Computed values

| Crystal | Space group | Theory | Result |
|---|---|---|---|
| ScSi3 | Cmcm | DFT-r2SCAN | average Bader charge of Sc 1.48 e; average Bader charge of Si -0.49 e |
| Na2AgPdCl6 | P1 | DFT-r2SCAN | average Bader charge of Na 0.89 e; average Bader charge of Ag 0.71 e; average Bader charge of Pd 0.92 e; average Bader charge of Cl -0.57 e |
| BaMgZn4Al2 | R-3m | DFT-r2SCAN | average Bader charge of Ba 1.18 e; average Bader charge of Mg 1.57 e; average Bader charge of Zn -0.97 e; average Bader charge of Al 0.56 e |
| C14H26CoO6 | P-1 | r2SCAN+rVV10 | average Bader charge of Co 1.46 e; average Bader charge of H 0.08 e; average Bader charge of C 0.28 e; average Bader charge of O -1.21 e |
| Na3Ba2USe6 | C2/m | r2SCAN+rVV10 | average Bader charge of Na 0.86 e; average Bader charge of Ba 1.42 e; average Bader charge of U 2.04 e; average Bader charge of Se -1.24 e |
| KLiCeSe3 | P21/m | r2SCAN+rVV10 | average Bader charge of K 0.83 e; average Bader charge of Li 0.87 e; average Bader charge of Ce 1.85 e; average Bader charge of Se -1.18 e |
| Hf5TaCo6 | Immm | DFT-r2SCAN | average Bader charge of Hf 1.38 e; average Bader charge of Ta 0.75 e; average Bader charge of Co -1.27 e |
| Rh4AgIn5 | P4/mmm | DFT-r2SCAN | average Bader charge of Rh -0.70 e; average Bader charge of Ag -0.32 e; average Bader charge of In 0.62 e |
| Sc9HfIn2 | P4/mmm | DFT-r2SCAN | average Bader charge of Sc 0.86 e; average Bader charge of Hf -2.73 e; average Bader charge of In -2.36 e |
| CsCeI4 | C2/c | r2SCAN+U | average Bader charge of Cs 0.85 e; average Bader charge of Ce 1.84 e; average Bader charge of I -0.67 e |
| NiSbO2 | R-3m | r2SCAN+U | average Bader charge of Ni 1.35 e; average Bader charge of Sb 1.07 e; average Bader charge of O -1.21 e |
| Rb6Au2OCl2 | C2/m | r2SCAN+rVV10 | average Bader charge of Rb 0.80 e; average Bader charge of Au -0.81 e; average Bader charge of O -1.48 e; average Bader charge of Cl -0.85 e |
| W2CrFe3 | R-3m | DFT-r2SCAN | average Bader charge of W 0.19 e; average Bader charge of Cr 0.31 e; average Bader charge of Fe -0.23 e |
| La4N2S3 | C2/c | DFT-r2SCAN | average Bader charge of La 1.88 e; average Bader charge of N -1.69 e; average Bader charge of S -1.37 e |
| Rb2Ni3RhF12 | R-3m | r2SCAN+U | average Bader charge of Rb 0.94 e; average Bader charge of Ni 1.56 e; average Bader charge of Rh 1.83 e; average Bader charge of F -0.70 e |
| Ag2PdF4 | I4/mmm | DFT-r2SCAN | average Bader charge of Ag 0.79 e; average Bader charge of Pd 1.07 e; average Bader charge of F -0.66 e |
| Fe2Zn5 | P4/mbm | DFT-r2SCAN | average Bader charge of Fe 0.04 e; average Bader charge of Zn -0.02 e |
| CaMg2In8 | C2/m | DFT-r2SCAN | average Bader charge of Ca 1.32 e; average Bader charge of Mg 1.40 e; average Bader charge of In -0.51 e |
| GaCrGeO6 | P42nm | r2SCAN+U | average Bader charge of Ga 2.05 e; average Bader charge of Cr 2.23 e; average Bader charge of Ge 2.57 e; average Bader charge of O -1.14 e |
| Ba3NbV2O9 | Cm | r2SCAN+U | average Bader charge of Ba 1.58 e; average Bader charge of Nb 2.78 e; average Bader charge of V 2.08 e; average Bader charge of O -1.30 e |
| Ir2In2Ga | Immm | DFT-r2SCAN | average Bader charge of Ir -1.10 e; average Bader charge of In 0.79 e; average Bader charge of Ga 0.62 e |
| NaBa4B10O18BrF2 | P21/c | DFT-r2SCAN | average Bader charge of Na 0.89 e; average Bader charge of Ba 1.68 e; average Bader charge of B 2.43 e; average Bader charge of O -1.64 e; average Bader charge of Br -0.78 e; average Bader charge of F -0.86 e |
| Ga(IO3)3 | P63 | DFT-r2SCAN | average Bader charge of Ga 2.08 e; average Bader charge of I 2.72 e; average Bader charge of O -1.14 e |
| BaCu2SnS4 | P3121 | DFT-r2SCAN | average Bader charge of Ba 1.51 e; average Bader charge of Cu 0.51 e; average Bader charge of Sn 1.52 e; average Bader charge of S -1.01 e |